Computed values

Calculations on HfPo2Te3 in Cmcm, #63 with vdW-DF-cx yield a magnetic moment per formula unit of 0.00 μB.

Calculations on V4GaC2 in Cmcm with r2SCAN (remark: the magnetic order is undecided) yield a total spin moment per formula unit of 0.00 μB.

Calculations on Y13Rh4Bi9Te4 in R3, #146 with r2SCAN yield a net moment of 0.00 μB/formula unit.

With r2SCAN+rVV10, we obtain for MgPbP2 in I-42d, #122 a total spin moment of 0.00 μB/formula unit.

With r2SCAN, we obtain for Ni2TiO4 in Fd-3m, #227 (remark: the magnetic order is undecided) a net magnetic moment of 4.00 μB/formula unit.

Calculations on CaCu4Al8 in I4/mmm, #139 with r2SCAN yield a net magnetic moment per formula unit of 0.00 μB.

Calculations on SrFeO2Cl in C2/m with r2SCAN (remark: not the ground state) yield a total magnetic moment of 5.0 μB per formula unit.

With r2SCAN, we obtain for NdNiGa in Pnma, #62 (remark: 4f moments left out) a total magnetic moment per formula unit of 0.00 μB.

With r2SCAN+rVV10, we obtain for KGaTi2O6 in Cmcm, #63 a magnetic moment of 0.00 μB/formula unit.

Calculations on Co2Ni3 in I4/mmm, #139 with WC yield a magnetic moment of 5.33 μB/formula unit.

With r2SCAN, we obtain for Tb3AuO6 in P-1, #2 (remark: 4f moments left out) a total magnetic moment of 0.00 μB per formula unit.

Calculations on Hf4FeAl2O in P-3m1, #164 with r2SCAN (remark: another spin order may be lower) yield a magnetic moment of 1.47 μB/formula unit.

Calculations on stannite Cu2HgGeS4 with r2SCAN+rVV10 yield a magnetic moment per formula unit of 0.00 μB.

With r2SCAN+rVV10, we obtain for antiperovskite La3InO in Pm-3m a total spin moment per formula unit of 0.00 μB.

Calculations on AcCoTcO6 in P312, #149 with r2SCAN+U yield a total spin moment per formula unit of 0.00 μB.

With PBEsol, we obtain for MnCo2Zn in R-3m, #166 (remark: not the ground state; doubtful) a magnetic moment of 0.00 μB per formula unit.